When the Pt-Ni-Cu-Al compound PtNi₂CuAl₄ (P4mm) is calculated with DFT (PBEsol), the unit-cell volume is 101.3 Å³ and the number of atoms in the cell is 8.

When Rb3Cu2O5 (Cmcm) is calculated with r2SCANh, the unit cell volume (40 atoms) is 860.8 Å³.

We ran PBE+D3(BJ) on CuSbTe₂ (P4̄m2) and found that its unit cell volume is 109.0 Å³, its number of atoms in the cell is 4 and its volume per atom is 27.25 Å³.

We ran DFT (PBEsol) on MgSb2O6 (C2/m) and found that its unit cell volume (Z = 2) is 224.3 Å³.

We ran PBEsol+D3(BJ) on ordered CdSe₀.₂₅Te₀.₇₅ (Pmm2) and found that its unit-cell volume (8 atoms) is 252.7 Å³.

We ran r2SCAN+rVV10 on Pb₂CO₃Br₂ (P4/mbm) and found that its cell volume V is 625.6 Å³ and its number of atoms in the cell is 32.

We ran optB88-vdW on SnZnAu₂STe₃ (Cm) and found that its volume of the conventional unit cell is 489.2 Å³, its number of formula units Z is 2 and its volume per atom is 30.58 Å³.

When K2H2S (C2/c) is calculated with PET-MAD-S 1.6 (machine-learned potential), the volume of the conventional unit cell is 415.4 Å³ and the number of atoms in the cell is 20.

We ran r2SCAN+rVV10 on CaAl2Si2 (P-3m1) and found that its unit cell volume (5 atoms) is 104.6 Å³.

We ran r2SCAN+D3(BJ) on C₁₀H₆Se₂ (P1̄) and found that its volume of the unit cell is 418.1 Å³ and its number of formula units Z is 2.

We ran DFT (PBEsol) on Sb3Al2PAs4 (R3m) and found that its conventional cell volume (hexagonal axes) is 825.5 Å³ and its number of formula units Z is 3.

We ran DFT (PBEsol) on YCuOTe (P4/nmm) and found that its cell volume V is 144.0 Å³, its number of formula units Z is 2 and its volume per atom is 18.00 Å³.

When strontium copper arsenide (SrCuAs) (P6₃/mmc) is calculated with HISS, the cell volume V (6 atoms) is 134.4 Å³ and the volume per atom is 22.40 Å³.

When CoPtO₂ delafossite is calculated with HSE06 hybrid DFT, the volume of the unit cell (hexagonal axes, 12 atoms) is 121.8 Å³.

When BaErAgSe3 (Cmcm) is calculated with r2SCAN+rVV10, the unit-cell volume (24 atoms) is 630.2 Å³.

When SiC (Pmm2) is calculated with GFN1-xTB (tight binding), the unit-cell volume is 93.01 Å³ and the number of atoms in the cell is 8.

We ran DFT (PBEsol) on magnesium zinc mercury telluride (MgZnHgTe₃) (Imm2) and found that its volume of the conventional unit cell (Z = 2) is 381.4 Å³.

When rock-salt PbSe is calculated with DFT-LDA, the unit cell volume (8 atoms) is 219.3 Å³ and the volume per atom is 27.42 Å³.

We ran HSE06 hybrid DFT on barium hafnium selenide (Ba₂HfSe₄) (I4/mmm) and found that its unit-cell volume (14 atoms) is 436.8 Å³ and its volume per atom is 31.20 Å³.

We ran PET-OMat-S (machine-learned potential) on Al₃GaSb₃As (Amm2) and found that its conventional cell volume is 457.7 Å³, its number of formula units Z is 2 and its volume per atom is 28.60 Å³.

When Ba2RuPbS6 (P4/mmm) is calculated with DFT (PBEsol), the volume of the unit cell is 243.9 Å³ and the number of formula units Z is 1.

When thulium scandium fluoride (TmScF₆) (P6̄) is calculated with r2SCAN meta-GGA, the unit cell volume (8 atoms) is 93.76 Å³ and the volume per atom is 11.72 Å³.

We ran HSE06 hybrid DFT on Sr2SnS3 (Immm) and found that its unit cell volume is 320.4 Å³ and its number of atoms in the cell is 12.

We ran r2SCAN+U+rVV10 on V2OBr4 (C2/m) and found that its unit cell volume is 329.0 Å³ and its number of formula units Z is 2.

We ran CHGNet 0.3.0 (machine-learned potential) on Pb₂LuAsO₆ (P4/mmm) and found that its unit-cell volume is 137.3 Å³, its number of atoms in the cell is 10 and its volume per atom is 13.73 Å³.

We ran r2SCAN-L on the Pd-Zn compound Pd₃Zn (R3̄m) and found that its unit-cell volume (hexagonal axes, 12 atoms) is 178.6 Å³.

We ran DFT (PBEsol) on ordered Al₀.₇₅Ga₀.₂₅N (Pm3̄m) and found that its cell volume is 68.66 Å³ and its number of atoms in the cell is 8.

We ran rev-vdW-DF2 on Cs2NaAlCl6 (Fm-3m) and found that its cell volume is 1089 Å³ and its number of formula units Z is 4.

When Mg2CdPI2Cl (P4/mmm) is calculated with DFT (PBE), the unit cell volume (7 atoms) is 189.0 Å³ and the volume per atom is 27.00 Å³.

When tetragonal CsAuI3 perovskite (I4/mmm) is calculated with revTPSS, the cell volume (Z = 4) is 840.2 Å³.

We ran r2SCAN meta-GGA on V₂SiO₅ (P1̄) and found that its volume of the unit cell is 331.2 Å³ and its number of atoms in the cell is 32.

When Cs2NiF6 (Fm-3m) is calculated with r2SCAN meta-GGA, the unit-cell volume is 704.5 Å³, the number of atoms in the cell is 36 and the volume per atom is 19.57 Å³.